Within HSE06 with spin–orbit coupling, holes in baddeleyite-type niobium(V) oxynitride is found to have a peak thermoelectric power factor per relaxation time at 300 K of 17 ×10¹⁰ W/(m K² s), a peak thermoelectric power factor per relaxation time at 600 K of 46 ×10¹⁰ W/(m K² s) and a peak thermoelectric power factor per relaxation time at 900 K of 64 ×10¹⁰ W/(m K² s).